Simulation summary

r2SCAN+U gives the cesium cerium indium bromide CsCeIn2Br6 [R3, #146] a nearest neighbours (Ce–Br) of 2.91 Å, a nearest neighbours (In–Br) of 3.23 Å and a nearest neighbours (Cs–Br) of 3.56 Å.
r²SCAN gives the cesium sodium lithium fluoride Cs2Na3LiF6 [C2, #5] a lowest optical phonon at the zone centre (negative if imaginary) of 38.78 cm⁻¹, a mean electronic relative permittivity of 2.113 and a long-wavelength refractive index (mean over directions) of 1.454.
r²SCAN gives Mn2CoB2 [P4/mbm] a magnetisation of 1.78 T and a spin polarisation at Fermi level of 48 %.
HSE06 predicts that KLiSO4 [P31c, #159] has a calculated band gap of 7.27 eV.
r²SCAN gives ordered Ga0.6Al0.4P0.4Sb0.6 [R3m, #160] a calculated band gap of 0.00 eV.
a dielectric-dependent hybrid+SOC predicts that the β-Al0.75Ga1.25O3–β-Al0.5Ga1.5O3 heterointerface, strained to β-Al0.5Ga1.5O3 (−201) (remark: this method failed a lab check: barrier for holes) has a hole barrier from the first layer into the second of -0.089 eV.
r2SCAN+rVV10 gives Sr3SbAs2 [P-62m] a states at Fermi level with spin-orbit coupling of 0.019 per eV per atom.
r2SCAN+SOC gives the barium niobium oxide BaNb2O4 [Pbcm, #57] (remark: The undoped crystal's own electrons and holes change the coefficient by 10 μV/K or more up to 10¹⁸ per cm³ at 900 K, and the second set's often at heavier doping and lower temperature too. Those values hang on the gap, and on giving electrons and holes the same relaxation time. r2SCAN usually makes a gap too narrow) a undoped Seebeck coefficient (a, 600 K) of 243 μV/K, a undoped Seebeck coefficient (a, 900 K) of 136 μV/K, a undoped Seebeck coefficient (b, 600 K) of 444 μV/K, a undoped Seebeck coefficient (b, 900 K) of 272 μV/K, a undoped Seebeck coefficient (c, 600 K) of 269 μV/K and a undoped Seebeck coefficient (c, 900 K) of 158 μV/K.